| Formula | Space group | Method | Permittivity at 633 nm (ε1) | Permittivity at 633 nm (ε2) |
|---|---|---|---|---|
| NbNi3Ga2 | P4/mmm | r2SCAN | 0.34 | 11 |